- BeSe (P6_3mc): Boltzmann equation in r2SCAN relative coherence contribution to the lattice thermal conductivity at 300 K (BTE, r2SCAN) 0.14 %, κph anisotropy ratio (max/min, 300 K, r2SCAN-BTE) 1.26, r2SCAN BTE phonon thermal conductivity κph in the direction of poorest heat conduction at 300 K 63.67 W/(m K), r2SCAN Boltzmann-equation mean phonon linewidth relative to frequency at 300 K 0.20 %, average κL (r2SCAN, 300 K) 74.5 W/(m K)
- B3 ZnO: Boltzmann equation in r2SCAN relative coherence contribution to the lattice thermal conductivity at 300 K (BTE, r2SCAN) 0.50 %, κph anisotropy ratio (max/min, 300 K, r2SCAN-BTE) 1.00, r2SCAN BTE phonon thermal conductivity κph in the direction of poorest heat conduction at 300 K 53.18 W/(m K), r2SCAN Boltzmann-equation mean phonon linewidth relative to frequency at 300 K 0.72 %, average κL (r2SCAN, 300 K) 53.2 W/(m K) [lab value: ZnO (wurtzite, P63mc): thermal conductivity 0.54 W/(cm K) (approximate value)]